Simulation summary

crystal	space group	functional	result
Mg2STe	P3m1, trigonal	DFT (r2SCAN)	volume of the conventional unit cell 111.3 Å³; number of formula units Z 1
Br5LiSrTl2	Cmc2_1, orthorhombic	r2SCAN+rVV10	volume of the unit cell 1134 Å³; number of atoms in the cell 36; volume per atom 31.50 Å³
MnRhNiGa	F-43m	MACE-MPA-0 (machine-learned potential)	unit cell volume 213.4 Å³; number of formula units Z 4
Co2Si2Zr	I4/mmm, tetragonal	DFT (r2SCAN)	volume of the unit cell (Z = 2) 132.8 Å³
ordered PbS0.75Te0.25	Cmmm, orthorhombic	hybrid DFT (HSE06)	unit cell volume 456.8 Å³; number of atoms in the cell 16
CuPt-ordered Ga2PAs	R3m	DFT-PBEsol	cell volume V (hexagonal axes) 256.1 Å³; number of formula units Z 3; volume per atom 21.34 Å³
RhSn2	I4/mcm, tetragonal	DFT-PBEsol	volume of the conventional unit cell 232.3 Å³; number of formula units Z 4; volume per atom 19.36 Å³
SeTi2	P6_3/mmc, hexagonal	PET-MAD-S 1.6 (machine-learned potential)	unit-cell volume 104.6 Å³; number of formula units Z 2; volume per atom 17.43 Å³
Cd2Si	Fm-3m	DFT-PBEsol	volume of the unit cell 256.3 Å³; number of formula units Z 4; volume per atom 21.35 Å³
GaInAsSb	C2/m	PW91	cell volume 194.3 Å³; number of formula units Z 2
CdSn4Te5	I4/m, tetragonal	HISS	volume of the conventional unit cell 621.8 Å³; number of atoms in the cell 20
CeGeS4Tl	P-1, triclinic	r2SCAN+rVV10	unit cell volume (14 atoms) 359.2 Å³; volume per atom 25.66 Å³